Calculated properties

LiRh6SiB3 [P-6m2] by anisotropic Eliashberg theory in PBEsol -> superconducting temperature by anisotropic Eliashberg theory 1.6 K
beta″-MgAl3 by anisotropic Eliashberg theory in PBEsol -> superconducting temperature by anisotropic Eliashberg theory 0.4 K
TlTe [Fm-3m] by anisotropic Eliashberg theory in PBEsol -> superconducting temperature by anisotropic Eliashberg theory 2.4 K
LiRh3 [Imm2] by anisotropic Eliashberg theory in PBEsol -> superconducting temperature by anisotropic Eliashberg theory 0.4 K
Na2PdH4 [I4/mmm] by anisotropic Eliashberg theory in PBEsol -> superconducting temperature by anisotropic Eliashberg theory 0.2 K
TiNb2Mo [F-43m] by anisotropic Eliashberg theory in PBEsol -> superconducting temperature by anisotropic Eliashberg theory 15.2 K
ReTc3 [P-6m2] by anisotropic Eliashberg theory in PBEsol -> superconducting temperature by anisotropic Eliashberg theory 8.5 K
YbCu4Cd [F-43m] by anisotropic Eliashberg theory in PBEsol -> superconducting temperature by anisotropic Eliashberg theory 0.0 K